DFT results

Sr2HfIrO6 in Fm-3m; HSE06 hybrid DFT; calculated E_g (one spin channel): 4.09 eV
Li4Mn3NbS8 in R-3m; HSE06 hybrid DFT; calculated E_g (one spin channel): 1.77 eV
Eu5V3O7S6 in Pmmn; HSE06 hybrid DFT; calculated E_g (one spin channel): 2.18 eV
calcium ferrite-type NaO4Ti2; HSE06 hybrid DFT; calculated E_g (one spin channel): 4.99 eV
CrN4Pu2Sr in Cmcm; HSE06 hybrid DFT; calculated E_g (one spin channel): 2.76 eV
BiEu2S4 in Pnma; HSE06 hybrid DFT; calculated E_g (one spin channel): 2.44 eV
Rb2PaPuSe4 in P2/m; HSE06 hybrid DFT; calculated E_g (one spin channel): 2.92 eV
Ba4Nb3O12 in P6_3mc; HSE06 hybrid DFT; calculated E_g (one spin channel): 4.65 eV
strontium ferrate(IV) in C2/m; HSE06 hybrid DFT; calculated E_g (one spin channel): 1.53 eV
O10Pa4V in R-3m; HSE06 hybrid DFT; calculated E_g (one spin channel): 0.61 eV
NiICl4 in C2/c; HSE06 hybrid DFT; calculated E_g (one spin channel): 3.01 eV
Ca7Co6Fe2O24Sr in Amm2; HSE06 hybrid DFT; calculated E_g (one spin channel): 1.83 eV